Calculations on Sn3Pb7Au3Pt7Zr4Sc3Th3 (R3m) with HSE06 with spin-orbit coupling yield a difference between the direct and fundamental band gaps (HSE06+SOC) of 0.55 eV and a decrease in the HSE06 bandgap on including SOC of 0.22 eV.